titanium gallium nitride (Ti3Ga2N) in P4132, #213; r²SCAN; K_0 170 GPa